Computed values

- Ca$_{2}$Y$_{3}$Se$_{6}$ [#12]: r2SCAN+rVV10 reflectance (450 nm) 21 %, reflectance (550 nm) 16 %, reflectance (633 nm) 14 %, reflectance (650 nm) 13 %
- Y$_{4}$SiS$_{3}$ [#139]: r²SCAN reflectance (450 nm) 28 %, reflectance (550 nm) 30 %, reflectance (633 nm) 26 %, reflectance (650 nm) 25 %
- PaOTe [#129]: r2SCAN+rVV10 reflectance (450 nm) 37 %, reflectance (550 nm) 35 %, reflectance (633 nm) 32 %, reflectance (650 nm) 31 %
- CaRu$_{2}$Ge$_{2}$ [#70]: r²SCAN reflectance (450 nm) 45 %, reflectance (550 nm) 42 %, reflectance (633 nm) 41 %, reflectance (650 nm) 41 %
- Hf$_{3}$IrC [#63]: r²SCAN reflectance (450 nm) 46 %, reflectance (550 nm) 50 %, reflectance (633 nm) 53 %, reflectance (650 nm) 54 %
- ZrCu2P2 [P-3m1]: r²SCAN reflectance (450 nm) 48 %, reflectance (550 nm) 45 %, reflectance (633 nm) 43 %, reflectance (650 nm) 43 %
- PdAlSi [#216]: r²SCAN reflectance (450 nm) 35 %, reflectance (550 nm) 20 %, reflectance (633 nm) 52 %, reflectance (650 nm) 61 %
- Y2Zn3Sn [Pmm2]: r²SCAN reflectance (450 nm) 42 %, reflectance (550 nm) 44 %, reflectance (633 nm) 51 %, reflectance (650 nm) 52 %
- Hf$_{9}$TiIn$_{2}$ [#123]: r²SCAN reflectance (450 nm) 52 %, reflectance (550 nm) 56 %, reflectance (633 nm) 60 %, reflectance (650 nm) 61 %
- Ta3MnGa2C2 [P3m1]: r²SCAN reflectance (450 nm) 48 %, reflectance (550 nm) 47 %, reflectance (633 nm) 50 %, reflectance (650 nm) 50 %
- Nb2Cr3Ga [R-3m]: r²SCAN reflectance (450 nm) 56 %, reflectance (550 nm) 62 %, reflectance (633 nm) 60 %, reflectance (650 nm) 60 %
- Y$_{4}$Rh$_{2}$CuGa [#123]: r²SCAN reflectance (450 nm) 37 %, reflectance (550 nm) 35 %, reflectance (633 nm) 42 %, reflectance (650 nm) 44 %
- CeMgPd5P2 [P4/mmm]: r²SCAN reflectance (450 nm) 51 %, reflectance (550 nm) 59 %, reflectance (633 nm) 64 %, reflectance (650 nm) 65 %
- Y$_{4}$PdTe$_{2}$Se [#10]: r2SCAN+rVV10 reflectance (450 nm) 31 %, reflectance (550 nm) 24 %, reflectance (633 nm) 27 %, reflectance (650 nm) 28 %
- SrY$_{2}$Sn$_{9}$ [#123]: r²SCAN reflectance (450 nm) 72 %, reflectance (550 nm) 75 %, reflectance (633 nm) 78 %, reflectance (650 nm) 78 %
- Sc$_{4}$AgAuGa$_{2}$ [#166]: r²SCAN reflectance (450 nm) 43 %, reflectance (550 nm) 45 %, reflectance (633 nm) 44 %, reflectance (650 nm) 44 %
- BaScAu2Sb2 [P-3m1]: r2SCAN+rVV10 reflectance (450 nm) 43 %, reflectance (550 nm) 45 %, reflectance (633 nm) 49 %, reflectance (650 nm) 49 %
- FePtAu$_{2}$ [#99]: r²SCAN reflectance (450 nm) 55 %, reflectance (550 nm) 63 %, reflectance (633 nm) 64 %, reflectance (650 nm) 64 %
- La2Pt3AgZn4 [P-4m2]: r²SCAN reflectance (450 nm) 46 %, reflectance (550 nm) 52 %, reflectance (633 nm) 61 %, reflectance (650 nm) 63 %
- Sr2IrPt3Sn4 [P-4m2]: r²SCAN reflectance (450 nm) 44 %, reflectance (550 nm) 61 %, reflectance (633 nm) 64 %, reflectance (650 nm) 64 %
- CaVRh$_{2}$ [#123]: r²SCAN reflectance (450 nm) 55 %, reflectance (550 nm) 59 %, reflectance (633 nm) 58 %, reflectance (650 nm) 57 %
- La$_{2}$AgAl$_{4}$Ge$_{3}$ [#115]: r²SCAN reflectance (450 nm) 54 %, reflectance (550 nm) 57 %, reflectance (633 nm) 63 %, reflectance (650 nm) 64 %
- Sr$_{3}$Ag$_{2}$Au [#65]: r²SCAN reflectance (450 nm) 51 %, reflectance (550 nm) 41 %, reflectance (633 nm) 40 %, reflectance (650 nm) 40 %
- CrCoAs [#189]: r²SCAN reflectance (450 nm) 51 %, reflectance (550 nm) 49 %, reflectance (633 nm) 49 %, reflectance (650 nm) 48 %